With r2SCAN meta-GGA, we obtain for Sc₄AuGeC in Cmcm a ħω_p of 2.20 eV, a Fermi velocity vF (rms) of 2.85 ×10⁵ m/s, a ρ0 × λ of 31.4 ×10⁻¹⁶ Ω m², a lowest plasma frequency ωp of 1.39 eV, a maximum Drude plasma frequency of 2.70 eV and a resistivity–mean free path product along the best axis of 20.6 ×10⁻¹⁶ Ω m².

With r2SCAN meta-GGA, we obtain for DyAl in Pm-3m a ħω_p of 3.90 eV, a Fermi velocity vF (rms) of 6.49 ×10⁵ m/s and a ρ0 × λ of 22.1 ×10⁻¹⁶ Ω m².

With r2SCAN meta-GGA, we obtain for CaRh₂P₂ in I4/mmm a ħω_p of 2.99 eV, a Fermi velocity vF (rms) of 2.87 ×10⁵ m/s, a ρ0 × λ of 20.4 ×10⁻¹⁶ Ω m², a lowest plasma frequency ωp of 2.42 eV, a maximum Drude plasma frequency of 3.89 eV and a resistivity–mean free path product along the best axis of 13.0 ×10⁻¹⁶ Ω m².

Calculations on YCu₄Si₃ in P4/mmm with r2SCAN meta-GGA yield a ħω_p of 6.05 eV, a Fermi velocity vF (rms) of 8.37 ×10⁵ m/s, a ρ0 × λ of 11.9 ×10⁻¹⁶ Ω m², a lowest plasma frequency ωp of 5.27 eV, a maximum Drude plasma frequency of 6.40 eV and a resistivity–mean free path product along the best axis of 10.8 ×10⁻¹⁶ Ω m².

Calculations on MgRhAg₂ in P4/mmm with r2SCAN meta-GGA yield a ħω_p of 5.30 eV, a Fermi velocity vF (rms) of 6.12 ×10⁵ m/s, a ρ0 × λ of 11.9 ×10⁻¹⁶ Ω m², a lowest plasma frequency ωp of 5.07 eV, a maximum Drude plasma frequency of 5.41 eV and a resistivity–mean free path product along the best axis of 11.6 ×10⁻¹⁶ Ω m².

Calculations on La₆Sn₂GeTe₃ in C2/m with r2SCAN+rVV10 yield a ħω_p of 1.20 eV, a Fermi velocity vF (rms) of 3.52 ×10⁵ m/s, a ρ0 × λ of 135 ×10⁻¹⁶ Ω m², a lowest plasma frequency ωp of 1.08 eV, a maximum Drude plasma frequency of 1.31 eV and a resistivity–mean free path product along the best axis of 122 ×10⁻¹⁶ Ω m².

Calculations on Sc₂Mg₂AuCd₃ in P-4m2 with r2SCAN meta-GGA yield a ħω_p of 4.72 eV, a Fermi velocity vF (rms) of 7.13 ×10⁵ m/s, a ρ0 × λ of 16.8 ×10⁻¹⁶ Ω m², a lowest plasma frequency ωp of 4.39 eV, a maximum Drude plasma frequency of 4.87 eV and a resistivity–mean free path product along the best axis of 15.4 ×10⁻¹⁶ Ω m².

Calculations on La₅PtSb₂ in Pbam with r2SCAN+rVV10 yield a ħω_p of 1.70 eV, a Fermi velocity vF (rms) of 2.23 ×10⁵ m/s, a ρ0 × λ of 40.9 ×10⁻¹⁶ Ω m², a lowest plasma frequency ωp of 1.32 eV, a maximum Drude plasma frequency of 2.02 eV and a resistivity–mean free path product along the best axis of 31.7 ×10⁻¹⁶ Ω m².

Calculations on Ru2FeGa in P4/mmm with r2SCAN meta-GGA yield a ħω_p of 3.13 eV, a Fermi velocity vF (rms) of 2.48 ×10⁵ m/s, a ρ0 × λ of 14.3 ×10⁻¹⁶ Ω m², a lowest plasma frequency ωp of 2.54 eV, a maximum Drude plasma frequency of 3.39 eV and a resistivity–mean free path product along the best axis of 12.3 ×10⁻¹⁶ Ω m².

Calculations on Sc₂Pt₂Ga₃Sn in Cm with r2SCAN meta-GGA yield a ħω_p of 3.63 eV, a Fermi velocity vF (rms) of 5.90 ×10⁵ m/s, a ρ0 × λ of 23.8 ×10⁻¹⁶ Ω m², a lowest plasma frequency ωp of 2.79 eV, a maximum Drude plasma frequency of 4.30 eV and a resistivity–mean free path product along the best axis of 17.4 ×10⁻¹⁶ Ω m².

Calculations on Pt₃Si in I4/mcm with r2SCAN meta-GGA yield a ħω_p of 2.56 eV, a Fermi velocity vF (rms) of 4.44 ×10⁵ m/s, a ρ0 × λ of 35.2 ×10⁻¹⁶ Ω m², a lowest plasma frequency ωp of 2.25 eV, a maximum Drude plasma frequency of 2.70 eV and a resistivity–mean free path product along the best axis of 32.0 ×10⁻¹⁶ Ω m².

With r2SCAN meta-GGA, we obtain for La₂IrAu in P2₁/m a ħω_p of 3.79 eV, a Fermi velocity vF (rms) of 4.54 ×10⁵ m/s, a ρ0 × λ of 16.9 ×10⁻¹⁶ Ω m², a lowest plasma frequency ωp of 3.38 eV, a maximum Drude plasma frequency of 4.10 eV and a resistivity–mean free path product along the best axis of 14.1 ×10⁻¹⁶ Ω m².

Calculations on LaAg₂Al₄Si in P4/nmm with r2SCAN meta-GGA yield a ħω_p of 4.10 eV, a Fermi velocity vF (rms) of 7.16 ×10⁵ m/s, a ρ0 × λ of 23.2 ×10⁻¹⁶ Ω m², a lowest plasma frequency ωp of 2.67 eV, a maximum Drude plasma frequency of 4.65 eV and a resistivity–mean free path product along the best axis of 19.0 ×10⁻¹⁶ Ω m².

With r2SCAN meta-GGA, we obtain for MgZrCoRh in F-43m a ħω_p of 3.97 eV, a Fermi velocity vF (rms) of 4.87 ×10⁵ m/s and a ρ0 × λ of 16.3 ×10⁻¹⁶ Ω m².

With r2SCAN meta-GGA, we obtain for Pu2C3-type Th₂C₃ a ħω_p of 2.22 eV, a Fermi velocity vF (rms) of 2.84 ×10⁵ m/s and a ρ0 × λ of 31.3 ×10⁻¹⁶ Ω m².

With r2SCAN meta-GGA, we obtain for MnIrAl₂ in I4/mmm a ħω_p of 3.92 eV, a Fermi velocity vF (rms) of 5.06 ×10⁵ m/s, a ρ0 × λ of 18.0 ×10⁻¹⁶ Ω m², a lowest plasma frequency ωp of 3.59 eV, a maximum Drude plasma frequency of 4.07 eV and a resistivity–mean free path product along the best axis of 17.6 ×10⁻¹⁶ Ω m².

Calculations on ZrPd3Zn2 in P-3m1 with r2SCAN meta-GGA yield a ħω_p of 4.10 eV, a Fermi velocity vF (rms) of 4.31 ×10⁵ m/s, a ρ0 × λ of 13.6 ×10⁻¹⁶ Ω m², a lowest plasma frequency ωp of 3.11 eV, a maximum Drude plasma frequency of 4.52 eV and a resistivity–mean free path product along the best axis of 11.5 ×10⁻¹⁶ Ω m².

Calculations on CoPt2 in Cmcm with r2SCAN meta-GGA yield a ħω_p of 4.66 eV, a Fermi velocity vF (rms) of 4.00 ×10⁵ m/s, a ρ0 × λ of 10.5 ×10⁻¹⁶ Ω m², a lowest plasma frequency ωp of 4.53 eV, a maximum Drude plasma frequency of 4.84 eV and a resistivity–mean free path product along the best axis of 9.41 ×10⁻¹⁶ Ω m².

With r2SCAN meta-GGA, we obtain for ScRhAuZn in F-43m a ħω_p of 6.52 eV, a Fermi velocity vF (rms) of 6.94 ×10⁵ m/s and a ρ0 × λ of 8.23 ×10⁻¹⁶ Ω m².

Calculations on YPt9Al2 in P4/mmm with r2SCAN meta-GGA yield a ħω_p of 3.72 eV, a Fermi velocity vF (rms) of 3.63 ×10⁵ m/s, a ρ0 × λ of 14.1 ×10⁻¹⁶ Ω m², a lowest plasma frequency ωp of 2.90 eV, a maximum Drude plasma frequency of 4.07 eV and a resistivity–mean free path product along the best axis of 11.8 ×10⁻¹⁶ Ω m².

With r2SCAN meta-GGA, we obtain for Cu₆GaGe in P-6m2 a ħω_p of 7.42 eV, a Fermi velocity vF (rms) of 9.36 ×10⁵ m/s, a ρ0 × λ of 8.72 ×10⁻¹⁶ Ω m², a lowest plasma frequency ωp of 7.13 eV, a maximum Drude plasma frequency of 7.96 eV and a resistivity–mean free path product along the best axis of 7.79 ×10⁻¹⁶ Ω m².

With r2SCAN meta-GGA, we obtain for SrCu₅In in I-4m2 a ħω_p of 4.59 eV, a Fermi velocity vF (rms) of 6.33 ×10⁵ m/s, a ρ0 × λ of 15.9 ×10⁻¹⁶ Ω m², a lowest plasma frequency ωp of 4.35 eV, a maximum Drude plasma frequency of 4.70 eV and a resistivity–mean free path product along the best axis of 15.3 ×10⁻¹⁶ Ω m².

Calculations on CaMg₃Ag₄ in P4/mmm with r2SCAN meta-GGA yield a ħω_p of 6.80 eV, a Fermi velocity vF (rms) of 10.1 ×10⁵ m/s, a ρ0 × λ of 11.1 ×10⁻¹⁶ Ω m², a lowest plasma frequency ωp of 6.75 eV, a maximum Drude plasma frequency of 6.82 eV and a resistivity–mean free path product along the best axis of 11.1 ×10⁻¹⁶ Ω m².

With r2SCAN meta-GGA, we obtain for Ca3Pd7Zn2 in R-3m a ħω_p of 3.41 eV, a Fermi velocity vF (rms) of 4.88 ×10⁵ m/s, a ρ0 × λ of 21.6 ×10⁻¹⁶ Ω m², a lowest plasma frequency ωp of 3.37 eV, a maximum Drude plasma frequency of 3.43 eV and a resistivity–mean free path product along the best axis of 21.3 ×10⁻¹⁶ Ω m².

Calculations on ScPd₅Zn₂ in I4/mmm with r2SCAN meta-GGA yield a ħω_p of 3.79 eV, a Fermi velocity vF (rms) of 4.77 ×10⁵ m/s, a ρ0 × λ of 17.8 ×10⁻¹⁶ Ω m², a lowest plasma frequency ωp of 3.51 eV, a maximum Drude plasma frequency of 4.30 eV and a resistivity–mean free path product along the best axis of 16.3 ×10⁻¹⁶ Ω m².

With r2SCAN meta-GGA, we obtain for Pd₂AgZn₅ in I4/mmm a ħω_p of 8.08 eV, a Fermi velocity vF (rms) of 11.3 ×10⁵ m/s, a ρ0 × λ of 8.72 ×10⁻¹⁶ Ω m², a lowest plasma frequency ωp of 7.98 eV, a maximum Drude plasma frequency of 8.13 eV and a resistivity–mean free path product along the best axis of 8.49 ×10⁻¹⁶ Ω m².

Calculations on FeRuIrSi in F-43m with r2SCAN meta-GGA yield a ħω_p of 4.15 eV, a Fermi velocity vF (rms) of 3.87 ×10⁵ m/s, a ρ0 × λ of 16.7 ×10⁻¹⁶ Ω m² and a current spin polarization of 66 %.

With r2SCAN+rVV10, we obtain for TlAgSbBr₆ in P-31c a ħω_p of 1.44 eV, a Fermi velocity vF (rms) of 2.27 ×10⁵ m/s, a ρ0 × λ of 57.4 ×10⁻¹⁶ Ω m², a lowest plasma frequency ωp of 1.25 eV, a maximum Drude plasma frequency of 1.77 eV and a resistivity–mean free path product along the best axis of 40.3 ×10⁻¹⁶ Ω m².

Calculations on Ni₇B₃ in P6₃mc with r2SCAN meta-GGA yield a ħω_p of 3.07 eV, a Fermi velocity vF (rms) of 2.56 ×10⁵ m/s, a ρ0 × λ of 14.3 ×10⁻¹⁶ Ω m², a lowest plasma frequency ωp of 2.38 eV, a maximum Drude plasma frequency of 4.12 eV and a resistivity–mean free path product along the best axis of 8.47 ×10⁻¹⁶ Ω m².

Calculations on antiperovskite Nd₃SnN with r2SCAN+rVV10 yield a ħω_p of 4.12 eV, a Fermi velocity vF (rms) of 5.27 ×10⁵ m/s and a ρ0 × λ of 15.7 ×10⁻¹⁶ Ω m².

With r2SCAN meta-GGA, we obtain for La₄Pt₂Au in I4₁/amd a ħω_p of 1.98 eV, a Fermi velocity vF (rms) of 1.94 ×10⁵ m/s, a ρ0 × λ of 27.2 ×10⁻¹⁶ Ω m², a lowest plasma frequency ωp of 1.65 eV, a maximum Drude plasma frequency of 2.13 eV and a resistivity–mean free path product along the best axis of 24.1 ×10⁻¹⁶ Ω m².

With r2SCAN meta-GGA, we obtain for HfPd₄Au₂ in P1 a ħω_p of 3.33 eV, a Fermi velocity vF (rms) of 4.79 ×10⁵ m/s, a ρ0 × λ of 23.0 ×10⁻¹⁶ Ω m², a lowest plasma frequency ωp of 2.94 eV, a maximum Drude plasma frequency of 3.63 eV and a resistivity–mean free path product along the best axis of 19.6 ×10⁻¹⁶ Ω m².